* BSe (R-3m), at 300 K: r2SCAN+rVV10 median mean free path of heat carriers 160 nm, median phonon group velocity (heat-carrying modes) 3.3 km s⁻¹, median lifetime of heat-carrying phonons 41 ps
* Ba₂NiZrS₅ (Cmc2₁), at 300 K: r2SCAN+rVV10 median mean free path of heat carriers 21 nm, median phonon group velocity (heat-carrying modes) 2.0 km s⁻¹, median lifetime of heat-carrying phonons 9.8 ps
* MgV₂O₂F₈ (C2/m), at 300 K: r2SCAN+rVV10 median mean free path of heat carriers 7.7 nm, median phonon group velocity (heat-carrying modes) 2.4 km s⁻¹, median lifetime of heat-carrying phonons 2.8 ps
* Y₄Ga₂O₉ (P2₁/c), at 300 K: r²SCAN median mean free path of heat carriers 44 nm, median phonon group velocity (heat-carrying modes) 3.3 km s⁻¹, median lifetime of heat-carrying phonons 13 ps